1. vertical W$_{0.5}$Mo$_{0.5}$Se$_{2}$/GaS heterostructure of monolayers: r2SCAN+rVV10 with HSE06 band edges (remark: this method failed a lab check: barrier for holes) valence-band offset (GaS minus W0.5Mo0.5Se2) -1.375 eV
2. vertical SbI$_{3}$/PbFI heterostructure of monolayers: r2SCAN+rVV10 with HSE06 band edges (remark: this method failed a lab check: barrier for holes) valence-band offset (PbFI minus SbI$_{3}$) -0.492 eV
3. vertical WTeSe/PtSSe heterostructure of monolayers: r2SCAN+rVV10 with HSE06 band edges (remark: this method failed a lab check: barrier for holes) valence-band offset (PtSSe minus WTeSe) -0.610 eV
4. vertical BiOI/SnSe$_{2}$ heterostructure of monolayers: r2SCAN+rVV10 with HSE06 band edges (remark: this method failed a lab check: barrier for holes) valence-band offset (SnSe$_{2}$ minus BiOI) 0.310 eV
5. HfSSe on Mo0.5W0.5Se2: r2SCAN+rVV10 with HSE06 band edges (remark: this method failed a lab check: barrier for holes) valence-band offset (Mo$_{0.5}$W$_{0.5}$Se$_{2}$ minus HfSSe) 0.730 eV